Task: estimate the r2SCAN+rVV10 result for Cs4RbK3H8 (R-3m).
Answer: hole effective mass m<sub>h</sub>* in the (001) plane 1.4 m₀ and hole effective mass along c 0.72 m₀

Task: estimate the r2SCAN with HSE06 band edges result for the Sn<sub>Bi</sub> defect in magnesium bismuthate (P4<sub>2</sub>/mnm) (remark: further charges may be stable).
Answer: unpaired electron number in the q = 0 state 1 and unpaired electron number in the q = -1 state 0.00

Task: estimate the DFT (r2SCAN) result for the (103) face of niobium mononitride (I4<sub>1</sub>md) (outermost layer N, subsurface NbN, from the bulk band edges).
Answer: surface ionization potential 3.97 eV

Task: estimate the r2SCAN+U result for Ni5(PO4)2(P2O7)2 (P21/c).
Answer: relative change in magnetic moment per unit volumetric strain, (dM/M)/(dV/V) 0.56 and bulk modulus 62.9 GPa

Task: estimate the hybrid DFT (HSE06) result for Li<sub>3</sub>Pt<sub>2</sub>P (I4<sub>1</sub>/amd).
Answer: calculated band gap with SOC 0.00 eV

Q: What does optB88-vdW give for Sr<sub>2</sub>ZrSnO<sub>6</sub> (C2/m) (at the lattice parameters of Sr<sub>2</sub>ZrTiO<sub>6</sub>)?
A: The calculated E<sub>g</sub> (direct) is 4.495 eV.

Q: What does hybrid DFT (HSE06) give for the N<sub>O</sub> defect in rhombohedral lanthanum gallate (R-3c)?
A: The (0/1-) acceptor level above the valence band is 1.86 eV and the (0/1-) acceptor level below the conduction band is 3.62 eV.

Q: What does hybrid DFT (HSE06) give for Ag<sub>2</sub>CuRhF<sub>6</sub> (P2<sub>1</sub>/c)?
A: The calculated E<sub>g</sub>^dir is 1.67 eV and the calculated band gap with SOC is 1.44 eV.

Task: estimate the MACE-MPA-0 (machine-learned potential) result for K<sub>4</sub>Ta<sub>3</sub>NbO<sub>12</sub> (Im-3m) (under biaxial strain of +2% in the (111) plane).
Answer: E(ε) − E(0) 10.26 meV/atom and avg. in-plane stress (+ = tension) 6.157 GPa

Task: estimate the DFT (r2SCAN) result for LaMg2NbN4 (Pmn21) (at 600 K).
Answer: frequency below which phonons contribute 50% of κ<sub>L</sub> 53 cm^-1 and frequency below which phonons contribute 90% of κ<sub>L</sub> 242 cm^-1

Q: What does DFT (r2SCAN) give for LiAsO3 (C2/c)?
A: The largest phonon frequency in the Brillouin zone is 1006 cm^-1, the highest long-wavelength LO phonon frequency ω<sub>LO</sub> is 995 cm^-1, the mean phonon frequency is 414 cm^-1, the Debye temperature θ<sub>D</sub> from the average phonon frequency is 795 K, the maximum phonon gap is 139 cm^-1 and the energy of zero-point lattice vibrations is 77.0 meV/atom.

Q: What does DFT (r2SCAN) give for Sm<sub>2</sub>ThS<sub>5</sub> (Pnma)?
A: The E<sub>f</sub> is -2.36 eV per atom.

Task: estimate the DFT (r2SCAN) result for CoIrAs6 (C2/m).
Answer: N(E<sub>F</sub>) with SOC 0.002 per eV per atom

Q: What does DFT (r2SCAN) give for HfCoGe (Pnma)?
A: The calculated density is 11.4 g/cc.

Task: estimate the r2SCAN+rVV10 result for Au1 Sr2 Te1 (Cmcm).
Answer: number of 5d electrons per gold atom in filled states 9.9, occupied Au 5d band center relative to the Fermi level -4.67 eV, number of 5s electrons per tellurium atom in filled states 1.8, occupied Te 5s band center relative to the Fermi level -11.72 eV, number of 5p electrons per tellurium atom in filled states 5.4 and occupied Te 5p band center relative to the Fermi level -3.31 eV

Q: What does DFT (r2SCAN) give for ZrZn2 (P6/mmm)?
A: The free-carrier plasma energy without interband screening is 4.47 eV, the minimum unscreened ħω_p over polarizations is 4.26 eV, the lowest plasmon excitation energy is 15.29 eV, the percentage of solar radiation absorbed by an opaque slab is 49 %, the T<sub>vis</sub> of a 10 nm film is 32 % and the hyperbolic window width is 0.00 eV.

Q: What does DFT (r2SCAN) give for Ca<sub>2</sub>ZnSnF<sub>8</sub> (P2/m)?
A: The K<sub>0</sub> is 83 GPa.

Q: What does DFT-PBEsol give for Hf<sub>2</sub>Mn (C2/m) (remark: without LO-TO splitting)?
A: The maximum zone-center phonon frequency (no LO-TO splitting) is 254 cm^-1.

Q: What does DFT (r2SCAN) give for Ca<sub>2</sub>MgP<sub>2</sub> (Cmc2<sub>1</sub>)?
A: The root-mean-square displacement of Ca along one axis at 0 K is 0.054 Å, the root-mean-square displacement of Mg along one axis at 0 K is 0.056 Å and the root-mean-square displacement of P along one axis at 0 K is 0.052 Å.

Q: What does r2SCAN+U give for NaTi4O8 (P-1)?
A: The energy above hull (E<sub>hull</sub>) is 0.0 meV/atom and the calculated density is 3.87 g/cc.

Task: estimate the DFT (r2SCAN) result for Sc<sub>3</sub>Al<sub>5</sub>O<sub>12</sub> (Ia-3d).
Answer: shear modulus 112 GPa and modulus of elasticity in tension 282 GPa

Task: estimate the DFT (r2SCAN) result for 6H-BaTiHO<sub>2</sub> (without spin polarization).
Answer: calculated density 5.41 g/cc, energy of cohesion 5.41 eV per atom and DOS(E<sub>F</sub>) 0.392 per eV per atom

Q: What does DFT (r2SCAN) give for AcO(OH) (P21)?
A: The number of 6d electrons per actinium atom in filled states is 1.1, the Ac 6d-band center vs. VBM (occupied states) is -1.72 eV, the number of 5f electrons per actinium atom in filled states is 0.4, the Ac 5f-band center vs. VBM (occupied states) is -1.28 eV, the number of 2p electrons per oxygen atom in filled states is 4.8 and the O 2p-band center vs. VBM (occupied states) is -1.66 eV.

Task: estimate the r2SCAN+rVV10 result for Bi<sub>3</sub>ScSe<sub>6</sub> (R-3).
Answer: mean atomic volume 29.6 Å3/atom

Task: estimate the r2SCAN+rVV10 result for melt-quenched amorphous Hf<sub>0.53</sub>Zr<sub>0.47</sub>O<sub>1.634</sub>N<sub>0.244</sub> (remark: a learned potential made the glass; this method failed its lab check; its conductivities tend to be low).
Answer: Allen–Feldman thermal conductivity κ<sub>AF</sub> at T = 600 K 1.06 W m-1 K-1

Task: estimate the DFT (r2SCAN) result for La<sub>5</sub>Ir<sub>2</sub>In (I4/mcm).
Answer: average partial charge on lanthanum by Bader partitioning 1.16 e, average partial charge on iridium by Bader partitioning -1.99 e and average partial charge on indium by Bader partitioning -1.82 e

Q: What does DFT-PBEsol give for the (010) surface of Sc2S2Te (Immm) (5.1 Å film)?
A: The surface ionization potential is 5.58 eV.

Task: estimate the DFT (r2SCAN) result for Ta4VMo (P4/mmm).
Answer: E<sub>f</sub> -0.08 eV per atom

Task: estimate the hybrid DFT (HSE06) result for KScBi<sub>2</sub>O<sub>6</sub> (R3) (R3-ordered, unlike-pair fraction 25%).
Answer: relative energy taking the R3 atomic ordering with 100% unlike-species pairs as zero -33.87 meV/atom

Q: What does r2SCAN+rVV10 give for the (11-2) face of (H<sub>3</sub>O)<sub>2</sub>ZrF<sub>6</sub> (C2/c) (outermost layer F, subsurface F, H and F)?
A: The azimuthally averaged tensile surface stress is 0.3 N/m.

Q: What does DFT (r2SCAN) give for LaCoAs<sub>2</sub> (Cmmm)?
A: The g(E<sub>F</sub>) is 0.45 per eV per atom.

Q: What does DFT (r2SCAN) give for Rb3Tl3GeO8 (R-3m)?
A: The effective mass of electrons is 0.33 m₀.